formula	symmetry	system	theory	average Mössbauer isomer shift (IS) referenced to CaSnO3 or SnO2 [mm/s]
La2MgPd4Sn3	P-4m2	recoil-free γ-ray resonance absorption by tin-119	DFT-r2SCAN	1.68
ordered Cs1.5Rb0.5CdSn	Pm	recoil-free γ-ray resonance absorption by tin-119	DFT-r2SCAN	2.08